r²SCAN predicts that CeAcSbO2 in I4mm, no. 107 has a N_2p(EF) of O in states/(eV·O atom) of 0.034. r²SCAN gives TaCuAu2 in P4mm a N_5d(EF) of Ta in states/(eV·Ta atom) of 1.32, a N_3d(EF) of Cu in states/(eV·Cu atom) of 0.19 and a N_5d(EF) of Au in states/(eV·Au atom) of 0.13. r²SCAN predicts that Ba2PtSn6 in P-3m1 has a N_5d(EF) of Ba in states/(eV·Ba atom) of 0.24, a N_5d(EF) of Pt in states/(eV·Pt atom) of 0.21, a N_5s(EF) of Sn in states/(eV·Sn atom) of 0.066 and a N_5p(EF) of Sn in states/(eV·Sn atom) of 0.37. r²SCAN gives CaNiRu in Imma, no. 74 a N_3d(EF) of Ca in states/(eV·Ca atom) of 0.16, a N_3d(EF) of Ni in states/(eV·Ni atom) of 0.82 and a N_4d(EF) of Ru in states/(eV·Ru atom) of 1.17. r²SCAN predicts that Mo2P in P21/m, no. 11 has a N_4d(EF) of Mo in states/(eV·Mo atom) of 0.67 and a N_3p(EF) of P in states/(eV·P atom) of 0.077. r²SCAN gives ScZrRuCu in P4mm, no. 99 a N_3d(EF) of Sc in states/(eV·Sc atom) of 0.63, a N_4d(EF) of Zr in states/(eV·Zr atom) of 0.95, a N_4d(EF) of Ru in states/(eV·Ru atom) of 0.31 and a N_3d(EF) of Cu in states/(eV·Cu atom) of 0.17. r²SCAN predicts that ordered Ba0.25Sr0.75Al2 in R3m, no. 160 has a N_5d(EF) of Ba in states/(eV·Ba atom) of 0.49, a N_4d(EF) of Sr in states/(eV·Sr atom) of 0.45 and a N_3p(EF) of Al in states/(eV·Al atom) of 0.39. r²SCAN gives Ag5ZnSn in P4/mmm, no. 123 a N_4d(EF) of Ag in states/(eV·Ag atom) of 0.056, a N_3d(EF) of Zn in states/(eV·Zn atom) of 0.006, a N_5s(EF) of Sn in states/(eV·Sn atom) of 0.075 and a N_5p(EF) of Sn in states/(eV·Sn atom) of 0.74. r²SCAN gives Ca3Ru2Ge7 in Cmmm, no. 65 a N_3d(EF) of Ca in states/(eV·Ca atom) of 0.24, a N_4d(EF) of Ru in states/(eV·Ru atom) of 0.67, a N_4s(EF) of Ge in states/(eV·Ge atom) of 0.058 and a N_4p(EF) of Ge in states/(eV·Ge atom) of 0.29. r²SCAN predicts that HfZn2 in P-62m, no. 189 has a N_5d(EF) of Hf in states/(eV·Hf atom) of 0.40 and a N_3d(EF) of Zn in states/(eV·Zn atom) of 0.006. r²SCAN predicts that Ba3Ir2Ga3 in Cmcm, no. 63 has a N_5d(EF) of Ba in states/(eV·Ba atom) of 0.59, a N_5d(EF) of Ir in states/(eV·Ir atom) of 0.43, a N_4s(EF) of Ga in states/(eV·Ga atom) of 0.027 and a N_4p(EF) of Ga in states/(eV·Ga atom) of 0.52. r²SCAN predicts that BaAg2Sn2 in I4/mmm has a N_5d(EF) of Ba in states/(eV·Ba atom) of 0.61, a N_4d(EF) of Ag in states/(eV·Ag atom) of 0.073, a N_5s(EF) of Sn in states/(eV·Sn atom) of 0.087 and a N_5p(EF) of Sn in states/(eV·Sn atom) of 0.60. r²SCAN gives La5N4F in Immm a N_5d(EF) of La in states/(eV·La atom) of 0.39, a N_4f(EF) of La in states/(eV·La atom) of 0.064, a N_2p(EF) of N in states/(eV·N atom) of 0.053 and a N_2p(EF) of F in states/(eV·F atom) of 0.014. r²SCAN+rVV10 predicts that PtSnBi3 in C2/m, no. 12 has a N_5d(EF) of Pt in states/(eV·Pt atom) of 0.13, a N_5s(EF) of Sn in states/(eV·Sn atom) of 0.041, a N_5p(EF) of Sn in states/(eV·Sn atom) of 0.30, a N_6s(EF) of Bi in states/(eV·Bi atom) of 0.023 and a N_6p(EF) of Bi in states/(eV·Bi atom) of 0.28. r²SCAN+rVV10 gives Sr4PtAsO in I4mm a N_4d(EF) of Sr in states/(eV·Sr atom) of 0.34, a N_5d(EF) of Pt in states/(eV·Pt atom) of 0.065, a N_4s(EF) of As in states/(eV·As atom) of 0.015, a N_4p(EF) of As in states/(eV·As atom) of 0.12 and a N_2p(EF) of O in states/(eV·O atom) of 0.027. r²SCAN gives Ca3AuO in Pm-3m a N_3d(EF) of Ca in states/(eV·Ca atom) of 0.32, a N_5d(EF) of Au in states/(eV·Au atom) of 0.040 and a N_2p(EF) of O in states/(eV·O atom) of 0.026. r²SCAN predicts that Li5CmO5 in C2/m, no. 12 has a Cm-6d N(EF) in states per eV per Cm atom of 0.009, a Cm-5f N(EF) in states per eV per Cm atom of 1.30 and a N_2p(EF) of O in states/(eV·O atom) of 0.32. r²SCAN gives Ca2Pd2In3 in C2/m, no. 12 a N_3d(EF) of Ca in states/(eV·Ca atom) of 0.28, a N_4d(EF) of Pd in states/(eV·Pd atom) of 0.15, a N_5s(EF) of In in states/(eV·In atom) of 0.043 and a N_5p(EF) of In in states/(eV·In atom) of 0.45. r²SCAN predicts that Ni2PtSn in P4/mmm, no. 123 has a N_3d(EF) of Ni in states/(eV·Ni atom) of 0.52, a N_5d(EF) of Pt in states/(eV·Pt atom) of 0.28, a N_5s(EF) of Sn in states/(eV·Sn atom) of 0.001 and a N_5p(EF) of Sn in states/(eV·Sn atom) of 0.088. r²SCAN gives LiCu3MnSe4 in P-43m, no. 215 a N_3d(EF) of Cu in states/(eV·Cu atom) of 0.35, a N_3d(EF) of Mn in states/(eV·Mn atom) of 0.50 and a N_4p(EF) of Se in states/(eV·Se atom) of 0.49. r²SCAN predicts that YbMgGa4 in P-6m2, no. 187 has a N_5d(EF) of Yb in states/(eV·Yb atom) of 0.15, a N_4f(EF) of Yb in states/(eV·Yb atom) of 0.32, a N_4s(EF) of Ga in states/(eV·Ga atom) of 0.049 and a N_4p(EF) of Ga in states/(eV·Ga atom) of 0.13. r²SCAN predicts that HoPdZn in P-62m, no. 189 has a N_5d(EF) of Ho in states/(eV·Ho atom) of 1.11, a N_4d(EF) of Pd in states/(eV·Pd atom) of 0.15 and a N_3d(EF) of Zn in states/(eV·Zn atom) of 0.008. r²SCAN gives Ag4Au8Si in Pmm2, no. 25 a N_4d(EF) of Ag in states/(eV·Ag atom) of 0.042, a N_5d(EF) of Au in states/(eV·Au atom) of 0.084 and a N_3p(EF) of Si in states/(eV·Si atom) of 0.53. r²SCAN predicts that Ca3Pd in Pnma has a N_3d(EF) of Ca in states/(eV·Ca atom) of 0.46 and a N_4d(EF) of Pd in states/(eV·Pd atom) of 0.074.